Calculated properties

With r2SCAN, we obtain for LaAl(PO4)2 in P-3 a S_vib(50 K) of 14 J/(mol K), a S_vib(100 K) of 48 J/(mol K), a S_vib(200 K) of 122 J/(mol K), a S_vib(298 K) of 190 J/(mol K), a S_vib(600 K) of 348 J/(mol K) and a S_vib(1000 K) of 486 J/(mol K).
Calculations on TiNb5 in Cmmm with r2SCAN yield an energy above hull (E_hull) of 20 meV/atom, a cohesion energy of 6.12 eV atom⁻¹, a N(E_F) of 1.47 per eV per atom, a band value of the electronic specific heat coefficient of 20.82 mJ/(mol K²) and a ρ_calc of 7.94 g/cm3.
Calculations on HoCuPb in P6_3/mmc with r2SCAN (remark: 4f levels left out) yield an energy above hull (E_hull) of 100 meV/atom, a N(E_F) of 0.30 per eV per atom, a band value of the electronic specific heat coefficient of 2.10 mJ/(mol K²), a ρ_calc of 10.9 g/cm3 and a formation energy per atom including spin-orbit coupling of -0.440 eV atom⁻¹.
With r2SCAN, we obtain for Y4Au2Zn in R-3m an energy above hull (E_hull) of 91 meV/atom, a cohesion energy of 4.14 eV atom⁻¹, a N(E_F) of 0.58 per eV per atom, a band value of the electronic specific heat coefficient of 9.59 mJ/(mol K²), a ρ_calc of 7.62 g/cm3 and a formation energy per atom including spin-orbit coupling of -0.630 eV atom⁻¹.
Calculations on Y2MgZn4Ga3 in P-4m2 with r2SCAN yield an energy above hull (E_hull) of 37 meV/atom, a cohesion energy of 2.90 eV atom⁻¹, a N(E_F) of 0.29 per eV per atom, a band value of the electronic specific heat coefficient of 6.8 mJ/(mol K²) and a ρ_calc of 6.04 g/cm3.
With r2SCAN, we obtain for CuSn with Ag on 4 of 10 Cu sites a relative volume change upon formation from the pure elements of -1.28 %, a formation energy (E_form) of -0.00901 eV/atom and a decomposition energy (compound minus competing phases) of 0.026 eV/atom.
With r2SCAN, we obtain for Y2HfO5 in Pnma a constant-volume heat capacity (Cv, 50 K) of 23.2 J/(mol K), a constant-volume heat capacity (Cv, 100 K) of 68.0 J/(mol K), a constant-volume heat capacity (Cv, 200 K) of 128.0 J/(mol K), a constant-volume heat capacity (Cv, 298 K) of 157.6 J/(mol K), a constant-volume heat capacity (Cv, 600 K) of 186.4 J/(mol K) and a constant-volume heat capacity (Cv, 1000 K) of 194.4 J/(mol K).
With PBEsol+DMFT, we obtain for Ta2VSnSe8 in P3m1 a Sommerfeld coefficient γ of 25.27 mJ/(mol K²).
Calculations on HfTa2Nb3C6 in P4/mmm with PBEsol+DMFT yield a Sommerfeld coefficient γ of 9.49 mJ/(mol K²).
Calculations on NaTaWN4 in Pnma with PET-MAD, harmonic, on a structure that the potential relaxed and DFT didn't yield an ω_upper/ω_lower of the lowest phonon gap (MLIP, 1 if none) of 1.06, a ZPE (MLIP) of 71.4 meV/atom and a harmonic lattice entropy at 298 K from ML force field phonons of 139.3 J/(mol K).
Calculations on chalcopyrite MgGeAs2 with PBEsol yield an orientation-averaged linear thermal expansion coefficient α_L(300 K) of 3.601 ×10⁻⁶ K⁻¹, a mean Gruneisen parameter ⟨γ⟩ (300 K) of 0.395, an isobaric heat capacity C_p at T = 300 K of 92.40 J/(mol K) and an entropy at 298.15 K of 133.36 J/(mol K).
With r2SCAN, we obtain for Nb4MoSn2Si in I4/mcm an energy above hull (E_hull) of 42 meV/atom, a cohesion energy of 5.63 eV atom⁻¹, a N(E_F) of 0.65 per eV per atom, a band value of the electronic specific heat coefficient of 12.24 mJ/(mol K²), a ρ_calc of 8.58 g/cm3 and a formation energy per atom including spin-orbit coupling of -0.318 eV atom⁻¹.
With PBEsol+DMFT, we obtain for a (110) slab of RuIrO4 in I4_1md (t_film = 4.5 Å) a Sommerfeld coefficient γ of 12.888 mJ/(mol K²).
Calculations on MgTi3Fe4 in R-3m with PBEsol+DMFT yield a Sommerfeld coefficient γ of 57.904 mJ/(mol K²).
Calculations on Na5PoO6 in C2/m with r2SCAN yield an energy above hull (E_hull) of 55 meV/atom, a cohesion energy of 3.44 eV atom⁻¹, a N(E_F) of 0.50 per eV per atom, a band value of the electronic specific heat coefficient of 14.3 mJ/(mol K²), a ρ_calc of 4.50 g/cm3 and a formation energy per atom including spin-orbit coupling of -1.334 eV atom⁻¹.
With r2SCAN, we obtain for Ba3Sr3ZnIn2 in P-62m an energy above hull (E_hull) of 100 meV/atom, a cohesion energy of 2.23 eV atom⁻¹, a N(E_F) of 0.90 per eV per atom, a band value of the electronic specific heat coefficient of 19.17 mJ/(mol K²) and a ρ_calc of 4.24 g/cm3.
With r2SCAN, we obtain for TiTa3Nb3 in P2_1/m an energy above hull (E_hull) of 29 meV/atom, a cohesion energy of 6.81 eV atom⁻¹, a N(E_F) of 1.46 per eV per atom, a band value of the electronic specific heat coefficient of 24.01 mJ/(mol K²), a ρ_calc of 11.53 g/cm3 and a formation energy per atom including spin-orbit coupling of 0.021 eV atom⁻¹.
With r2SCAN, we obtain for FeIr3Zn2 in Cmmm an energy above hull (E_hull) of 22 meV/atom, a cohesion energy of 5.05 eV atom⁻¹, a N(E_F) of 0.30 per eV per atom, a band value of the electronic specific heat coefficient of 4.32 mJ/(mol K²), a ρ_calc of 15.67 g/cm3 and a formation energy per atom including spin-orbit coupling of -0.200 eV atom⁻¹.
With PBEsol, we obtain for rock-salt BaO in Fm-3m a mean Gruneisen parameter ⟨γ⟩ (300 K) of 1.875, an isobaric heat capacity C_p at T = 300 K of 48.32 J/(mol K) and an entropy at 298.15 K of 73.70 J/(mol K). In experiments on BaO (Fm-3m), the Grüneisen parameter is 1.56, the heat capacity is 47.78 J/(mol K) and the standard entropy is 70.2 J/(mol K) (298 K).
With PBEsol+DMFT, we obtain for a (010) slab of Ti2Ta2Zn in Fmmm (t_film = 4.3 Å) a Sommerfeld coefficient γ of 17.685 mJ/(mol K²).
Calculations on Ca2Au7Zn12 in P-6 with r2SCAN yield an energy above hull (E_hull) of 0.0 meV/atom, a cohesion energy of 2.55 eV atom⁻¹, a N(E_F) of 0.34 per eV per atom, a band value of the electronic specific heat coefficient of 17.0 mJ/(mol K²), a ρ_calc of 10.14 g/cm3 and a formation energy per atom including spin-orbit coupling of -0.385 eV atom⁻¹.
Calculations on BiNiF6 in P312 with r2SCAN+U yield an energy above hull (E_hull) of 42 meV/atom, a N(E_F) of 0.13 per eV per atom, a band value of the electronic specific heat coefficient of 2.56 mJ/(mol K²), a ρ_calc of 5.75 g/cm3 and a formation energy per atom including spin-orbit coupling of -2.142 eV atom⁻¹.
With r2SCAN, we obtain for MoRu3Al2 in P4/mmm an energy above hull (E_hull) of 55 meV/atom, a cohesion energy of 5.80 eV atom⁻¹, a N(E_F) of 0.63 per eV per atom, a band value of the electronic specific heat coefficient of 8.94 mJ/(mol K²) and a ρ_calc of 9.12 g/cm3.
Calculations on V2GaC MAX phase with r2SCAN yield a S_vib(50 K) of 3.6 J/(mol K), a S_vib(100 K) of 18.0 J/(mol K), a S_vib(200 K) of 52.0 J/(mol K), a S_vib(298 K) of 80.4 J/(mol K), a S_vib(600 K) of 140.8 J/(mol K) and a S_vib(1000 K) of 189.6 J/(mol K).
Calculations on a (10-10) slab of TaRuCo in P6_3/mmc (t_film = 7.3 Å) with PBEsol+DMFT yield a Sommerfeld coefficient γ of 15.267 mJ/(mol K²).
Calculations on BaSrF4 in P4/mmm with PBEsol, quasi-harmonic to first order, at constant pressure, with the electrons' part, if any yield an isobaric heat capacity C_p at 300 K (PBEsol) of 143.4 J/(mol K).
With r2SCAN, we obtain for Ca2SeTe in P-6m2 a lowest zone-center optical phonon frequency (negative if imaginary) of 70.38 cm-1, an orientation-averaged linear thermal expansion coefficient α_L(300 K) of 11.64 ×10⁻⁶ K⁻¹, a linear thermal expansion coefficient perpendicular to the c axis at 300 K of 9.606 ×10⁻⁶ K⁻¹, a linear thermal expansivity along c at 300 K of 15.72 ×10⁻⁶ K⁻¹, a mean Gruneisen parameter ⟨γ⟩ (300 K) of 1.097 and an isobaric heat capacity C_p at T = 300 K of 96.92 J/(mol K).
Calculations on ZrTiNb3 in Cmcm with r2SCAN yield an energy above hull (E_hull) of 109 meV/atom, a cohesion energy of 5.83 eV atom⁻¹, a N(E_F) of 1.61 per eV per atom, a band value of the electronic specific heat coefficient of 19.05 mJ/(mol K²) and a ρ_calc of 7.42 g/cm3.
Calculations on Hf6IrSb2 in P-62m with r2SCAN yield an energy above hull (E_hull) of 0.0 meV/atom, a cohesion energy of 6.27 eV atom⁻¹, a N(E_F) of 0.50 per eV per atom, a band value of the electronic specific heat coefficient of 10.53 mJ/(mol K²), a ρ_calc of 13.19 g/cm3 and a formation energy per atom including spin-orbit coupling of -0.674 eV atom⁻¹.
Calculations on Ni in Fm-3m (+1% biaxial strain in the (110) plane) with PBEsol+DMFT yield a Sommerfeld coefficient γ of 22.45 mJ/(mol K²). Experimentally, unstrained Ni (Fm-3m) has a Sommerfeld coefficient of 7.23 mJ/(mol K²) (low-temperature calorimetry).
With r2SCAN, we obtain for Zr6NiGe2 in P-62m an energy above hull (E_hull) of 35 meV/atom, a cohesion energy of 5.78 eV atom⁻¹, a N(E_F) of 0.98 per eV per atom, a band value of the electronic specific heat coefficient of 20.79 mJ/(mol K²) and a ρ_calc of 7.03 g/cm3.
With r2SCAN, harmonic, we obtain for Li5Ba3Cu2 in P4/mbm a r2SCAN ratio of the top to the bottom of the first phonon gap (1 if gapless) of 1.45, a r2SCAN ZPE of 28.5 meV/atom and a r2SCAN phonon entropy S_ph(298 K) of 398 J/(mol K).